Computed values

Task: estimate the r²SCAN+rVV10 result for BaSr2CaS4 (P2/m, no. 10).
Answer: heat of formation -2.43 eV per atom

Task: estimate the r2SCAN result for Ca3SeS2 (Immm, no. 71).
Answer: heat of formation -2.41 eV per atom

Q: What does MS0 give for Ba2OsO6 (P-3m1, no. 164)?
A: The heat of formation is -2.02 eV per atom.

Q: What does OFR2 give for HfCu4Au (F-43m, no. 216)?
A: The heat of formation is -0.28 eV per atom.

Task: estimate the r2SCAN result for CoPt5Bi (P4/mmm).
Answer: heat of formation -0.09 eV per atom

Task: estimate the r2SCAN result for SrNi2Pt3 (P6/mmm, no. 191).
Answer: heat of formation -0.51 eV per atom

Q: What does r²SCAN+U+rVV10 give for Rb2MgMnBr6 (R-3m)?
A: The heat of formation is -1.70 eV per atom.

Q: What does optB88-vdW give for BaMn2P2 (I4/mmm)?
A: The heat of formation is -0.85 eV per atom.

Q: What does r2SCAN give for Tl2SnSTe2 (P3m1, no. 156)?
A: The heat of formation is -0.27 eV per atom.

Q: What does r2SCAN give for CaLa2Rh4Sn3 (P-4m2, no. 115)?
A: The heat of formation is -0.76 eV per atom.

Q: What does PET-OMat-S (machine-learned potential) give for CrFe4Ni3 (C2)?
A: The heat of formation is 0.03 eV per atom.

Task: estimate the PBEsol result for Cu2W2O7 (P-1, no. 2).
Answer: heat of formation -1.63 eV per atom

Task: estimate the r2SCAN result for Sr2Pd4GeSb3 (P-4m2, no. 115).
Answer: heat of formation -0.80 eV per atom

Task: estimate the r²SCAN+rVV10 result for RbAg2Te2 (I4/mmm).
Answer: heat of formation -0.48 eV per atom

Task: estimate the WC result for Sr2In (P-62m).
Answer: heat of formation -0.33 eV per atom

Q: What does r2SCAN give for LiMgTl (P63/mmc)?
A: The heat of formation is -0.21 eV per atom.

Q: What does r2SCAN give for CaCuO2 (P4/mmm, no. 123)?
A: The heat of formation is -1.99 eV per atom.

Task: estimate the r2SCAN result for Nb2Rh2GaBi (I-42d, no. 122).
Answer: heat of formation -0.43 eV per atom

Task: estimate the r2SCAN result for Li3HoSb2 (P-3m1, no. 164).
Answer: heat of formation -0.96 eV per atom

Task: estimate the r²SCAN+rVV10 result for C11H8BrHgI2N3O (C2/m).
Answer: heat of formation -0.08 eV per atom

Q: What does r2SCAN give for ScTi2Sn (Cmcm, no. 63)?
A: The heat of formation is -0.44 eV per atom.

Q: What does r2SCAN give for La2NiPt3As4 (P-4m2, no. 115)?
A: The heat of formation is -0.99 eV per atom.

Q: What does r2SCAN give for Sc8Cu2Zn (C2/m, no. 12)?
A: The heat of formation is -0.10 eV per atom.

Q: What does r²SCAN+U+rVV10 give for SnVF4 (Pna2_1, no. 33)?
A: The heat of formation is -2.69 eV per atom.

Q: What does r2SCAN give for Mg4Si6O6N6Te (P-43m, no. 215)?
A: The heat of formation is -1.99 eV per atom.

Task: estimate the r²SCAN+rVV10 result for C10H10Cl2N2 (P-1, no. 2).
Answer: heat of formation -0.09 eV per atom

Q: What does r²SCAN+rVV10 give for SrSnGeO5 (P-1, no. 2)?
A: The heat of formation is -2.36 eV per atom.

Task: estimate the r2SCAN result for delafossite LaCuO2 (R-3m, no. 166).
Answer: heat of formation -2.50 eV per atom

Q: What does PBEsol+SOC give for Ra4As3PH4 (R3m) (remark: doubtful: it includes the strain energy of another functional's geometry)?
A: The heat of formation is -0.63 eV per atom.

Task: estimate the r²SCAN+U result for CsPu2O6 (P-1, no. 2).
Answer: heat of formation -2.71 eV per atom

Q: What does vdW-DF3-opt2 give for Hg2Cd2S3Te (R3m, no. 160)?
A: The heat of formation is -0.38 eV per atom.

Task: estimate the r2SCAN result for SrAg2F4 (C2/m).
Answer: heat of formation -2.35 eV per atom